Simulation summary

PBEsol+DMFT run on hexagonal nickel antimonide (Ni3Sb) (space group P63/mmc) finished: long-time d-shell moment in the paramagnet (maximum over sites) = 0.087 μ_B, max. d-shell μ_inst = 0.975 μ_B, ratio of the quasiparticle effective mass to the band mass = 1.510
PBEsol+DMFT run on hexagonal lanthanum nickel copper germanide (La2NiCuGe2) (space group P-6m2) finished: long-time d-shell moment in the paramagnet (maximum over sites) = 0.083 μ_B, max. d-shell μ_inst = 1.026 μ_B, ratio of the quasiparticle effective mass to the band mass = 1.127
PBEsol+DMFT run on orthorhombic Mo1 Nb2 S16 V4 W1 (space group Amm2) finished: long-time d-shell moment in the paramagnet (maximum over sites) = 0.579 μ_B, max. d-shell μ_inst = 1.835 μ_B, ratio of the quasiparticle effective mass to the band mass = 1.437
PBEsol+DMFT run on ZrTiSe4 (space group P2/m), -3% biaxial strain in the (100) plane finished: long-time d-shell moment in the paramagnet (maximum over sites) = 0.061 μ_B, max. d-shell μ_inst = 1.469 μ_B, ratio of the quasiparticle effective mass to the band mass = 1.062
PBEsol+DMFT run on rhombohedral Mg1 Mn4 S3 Se2 (space group R3m) (remark: not the ground state) finished: long-time d-shell moment in the paramagnet (maximum over sites) = 4.810 μ_B, max. d-shell μ_inst = 4.830 μ_B
PBEsol+DMFT run on trigonal vanadium tin telluride (VSn4Te10) (space group P-3m1), -3% uniaxial deformation along [11-20] finished: long-time d-shell moment in the paramagnet (maximum over sites) = 2.516 μ_B, max. d-shell μ_inst = 2.832 μ_B
PBEsol+DMFT run on MgLaNi2Ga2 (space group P-3m1) finished: long-time d-shell moment in the paramagnet (maximum over sites) = 0.054 μ_B, max. d-shell μ_inst = 0.967 μ_B, ratio of the quasiparticle effective mass to the band mass = 1.147
PBEsol+DMFT run on rhombohedral calcium manganese iodide (Ca2MnI6) (space group R-3) finished: long-time d-shell moment in the paramagnet (maximum over sites) = 4.876 μ_B, max. d-shell μ_inst = 4.888 μ_B
PBEsol+DMFT run on tetragonal nickel magnesium sulfide (NiMgS2) (space group P-4m2) finished: long-time d-shell moment in the paramagnet (maximum over sites) = 0.370 μ_B, max. d-shell μ_inst = 1.135 μ_B, ratio of the quasiparticle effective mass to the band mass = 1.755
PBEsol+DMFT run on hexagonal intermetallic Ti3Pd13 (space group P-6m2), lattice parameters set to Ti3Ni13 values finished: long-time d-shell moment in the paramagnet (maximum over sites) = 0.089 μ_B, max. d-shell μ_inst = 1.624 μ_B
PBEsol+DMFT run on Heusler MgNi2Sb finished: long-time d-shell moment in the paramagnet (maximum over sites) = 0.045 μ_B, max. d-shell μ_inst = 0.865 μ_B, ratio of the quasiparticle effective mass to the band mass = 1.204
PBEsol+DMFT run on orthorhombic gadolinium copper oxide (space group Cmce) finished: long-time d-shell moment in the paramagnet (maximum over sites) = 0.274 μ_B, max. d-shell μ_inst = 0.804 μ_B